Simulation summary

NbNi2B2 (space group I4/mmm) was studied in r2SCAN, where its real relative permittivity (n² − k²) at 633 nm equals -0.99 and its dielectric loss factor ε″ at 633 nm wavelength equals 22.
Within r2SCAN, InAl6P7 (space group Imm2) is found to have a mass density of 2.760 g/cm3, a mean distance to the closest neighbouring atom of 2.380 Å, a lattice parameter along the a axis of 3.913 Å, a b of 27.42 Å, a c lattice constant of 5.534 Å and an average distance from the Al site to its 4 nearest neighbors of 2.377 Å.
Within r2SCAN, Mg₂Ir₂Zn (space group P4/mbm) is found to have a plasma frequency of 3.75 eV, an rms Fermi velocity ⟨v_F²⟩^(1/2) of 4.24 ×10⁵ m/s, a bulk resistivity × electron mean free path of 18.7 ×10⁻¹⁶ Ω m², a ħω_p,min of 2.81 eV, a largest intraband plasma frequency of 5.15 eV and a ρ × λ (best axis) of 13.9 ×10⁻¹⁶ Ω m².
Within r2SCAN, SrPd₂Ag₂Al (space group Cmmm) is found to have a Sr 4d contribution to N(E_F) in states per eV per Sr atom of 0.42, a Pd 4d contribution to N(E_F) in states per eV per Pd atom of 0.20, an Ag 4d contribution to N(E_F) in states per eV per Ag atom of 0.065 and an Al 3p contribution to N(E_F) in states per eV per Al atom of 0.77.